Task: estimate the DFT-r2SCAN result for Mn₃Sn in Pm3̄n.
Answer: total magnetic moment per formula unit 3.8 μB

Q: What does DFT-r2SCAN give for CsTlCl₂ in Fm3̄m?
A: The total magnetic moment per formula unit is 0.00 μB.

Task: estimate the r2SCAN+U result for BaY2CoO5 in Pnma.
Answer: total magnetic moment per formula unit 0.00 μB

Task: estimate the MVS result for trirutile Ta₂VO₆ (remark: not the ground state).
Answer: total magnetic moment per formula unit 3.00 μB